Simulation summary

r2SCAN meta-GGA run on Zn16MgY2 [#160] finished: per-atom electron population of the occupied Y(4d) states = 3.0, band center ε_4d − EF of occupied Y states = -2.08 eV, per-atom electron population of the occupied Zn(3d) states = 10, band center ε_3d − EF of occupied Zn states = -7.78 eV
r2SCAN+U run on Tl2ZnPu3O12 [P-1] finished: μ_0M_s = 0.075 T
r2SCAN+rVV10 run on Ag7Te5 [#12] finished: DOS at the Fermi level = 0.43 per eV per atom
r2SCAN+U+rVV10 run on Rb2CrBrCl3 [Aea2] finished: per-atom electron population of the occupied Cl(3p) states = 5.7, centre of gravity of the occupied Cl 3p states with respect to the top of the valence band = -3.79 eV
TASK run on Ag2ZnSiS2TeSe [P1] finished: hole effective mass (harmonic mean over directions) = 0.948 m₀
r2SCAN meta-GGA run on FeMnNbGe [#216] finished: nearest-neighbour Fe–Ge distance = 2.61 Å, nearest-neighbour Nb–Mn distance = 2.61 Å
r2SCAN meta-GGA run on SrVSeO6 [P-31c] finished: unsigned quadrupole coupling constant (QCC) of V = 10.1 MHz, highest V NQR frequency = 2.15 MHz, main component Vzz of the EFG tensor at Se = -0.81 ×10²¹ V/m², EFG asymmetry parameter η at the Se site = 0.88, main component Vzz of the EFG tensor at O = 12.3 ×10²¹ V/m², EFG asymmetry parameter η at the O site = 0.27
WC run on Sr2Zn2GeSn [#187] finished: mean density of states in a window of roughly ±0.2 eV centred on EF = 0.284 states/eV per atom